Simulation summary

Within DFT-r2SCAN, Ca<sub>4</sub>PdAg<sub>3</sub> (P4/mmm) is found to have an electric field gradient V<sub>zz</sub> at Pd of -1.56 ×10²¹ V/m², a (V<sub>xx</sub> − V<sub>yy</sub>)/V<sub>zz</sub> at the Pd site of 0.00, an absolute value of eQV_zz/h at the palladium nucleus of 25.0 MHz and a highest NQR transition frequency for Pd of 7.49 MHz.
Within DFT-r2SCAN, Ba<sub>2</sub>Pd<sub>6</sub>SnB (R-3m) is found to have a bulk modulus of 89 GPa.
Bi2(CO3)3 (I213) was studied in DFT-r2SCAN, where its average net Bader charge per Bi atom equals 2.16 e, its average net Bader charge per C atom equals 2.37 e and its average net Bader charge per O atom equals -1.27 e.
GaPaBr<sub>6</sub> (C2/m) was studied in r2SCAN+rVV10, where its formation energy per atom equals -1.3 eV/atom.
Ba<sub>2</sub>(TeO<sub>2</sub>)(TeO<sub>3</sub>) (Pm) was studied in r2SCAN + spin-orbit coupling, where its valence-band spin-splitting energy equals 0.00 meV, its valence-band linear Rashba/Dresselhaus spin-splitting coefficient equals 0.10 eV Å, its conduction-band spin splitting equals 9 meV and its conduction-band spin-splitting coefficient α equals 0.20 eV Å.
Mg2Pt2Al3 (C2/m) was studied in DFT-r2SCAN, where its Fermi-level DOS projected onto Pt 5d orbitals (per eV per Pt atom) equals 0.11 and its Fermi-level DOS projected onto Al 3p orbitals (per eV per Al atom) equals 0.27.
Within r2SCAN with HSE06 band edges, the point defect H<sub>i</sub> in Bi<sub>3</sub>Ga<sub>5</sub>O<sub>12</sub> (Ia-3d) is found to have a trap level E<sub>t</sub> − E<sub>v</sub> (+1/−1) of 3.15 eV and a trap depth E<sub>c</sub> − E<sub>t</sub> (+1/−1) of 1.26 eV.
Within r2SCAN with HSE06 band edges, the point defect V<sub>O</sub> in stillwellite-type lanthanum borogermanate (P3<sub>1</sub>) (3a site (0.01, 0.06, 0.11), most favorable growth conditions for the defect) (remark: further charges may be stable) is found to have a defect formation enthalpy with the Fermi energy at midgap of 1.48 eV.
Ti<sub>3</sub>Ru (Immm) was studied in DFT-r2SCAN, where its average net Bader charge per Ti atom equals 0.76 e and its average net Bader charge per Ru atom equals -2.28 e.
Cu<sub>3</sub>AuAl<sub>4</sub>Te<sub>8</sub> (P1) was studied in r2SCAN+rVV10, where its bulk modulus equals 59 GPa.
Within DFT-r2SCAN, silica (C222<sub>1</sub>) is found to have a modulus of rigidity of 28.4 GPa, a modulus of elasticity in tension of 58.2 GPa, a transverse contraction ratio of 0.02, a ρ<sub>calc</sub> of 2.23 g/cm3, a bulk modulus of 18.5 GPa and a Ranganathan–Ostoja-Starzewski anisotropy index of 1.1. Measurements on it find a density of 2.26 g/cm³ (α-tridymite). Measurements on SiO2 (amorphous) find a Poisson's ratio of 0.17 (glass). Measurements on SiO2 (amorphous, vitreous silica) find a shear modulus of 31.3 GPa and a bulk modulus of 37.4 GPa (298 K). Measurements on SiO2 (amorphous, vitreous) find a Young's modulus of 73 GPa (298 K).
Within r2SCAN+rVV10, RbCoNpS<sub>3</sub> (P2<sub>1</sub>/m) is found to have an electron occupation of the 4p subshell per rubidium atom of 6.0, a barycentre of the filled part of the Rb 4p band referenced to the valence band edge E<sub>v</sub> of -11.37 eV, an electron occupation of the 3d subshell per cobalt atom of 7.6, a barycentre of the filled part of the Co 3d band referenced to the valence band edge E<sub>v</sub> of -2.32 eV, an electron occupation of the 6d subshell per neptunium atom of 2.3 and an electron occupation of the 5f subshell per neptunium atom of 4.0.
Within DFT-r2SCAN, the point defect V<sub>Sn</sub> (q = 0) in Heusler ScNi<sub>2</sub>Sn (Fm-3m) (Sn-rich) (remark: ends as Ni on Sn's site beside a vacancy of Ni) is found to have an E<sub>f</sub> (unrelaxed) of 3.57 eV and a change in total magnetization of 0.0 Bohr magnetons.
RbAl(SeO<sub>4</sub>)<sub>2</sub> (P-3m1) was studied in DFT-HSE06, where its theoretical minimum direct band gap equals 5.27 eV and its theoretical band gap with SOC equals 5.24 eV.
Within DFT-r2SCAN, Hf<sub>2</sub>Co<sub>2</sub>Sn (Cmmm) is found to have a mean atomic volume of 17 Å³ per atom.
C<sub>19</sub>H<sub>12</sub>CoN<sub>4</sub>O<sub>4</sub> (Cc) was studied in r2SCAN+rVV10, where its E<sub>VBM</sub> − E<sub>VBM</sub>(opposite spin) equals 0.09 eV and its E<sub>CBM</sub>(opposite spin) − E<sub>CBM</sub> equals 0.10 eV.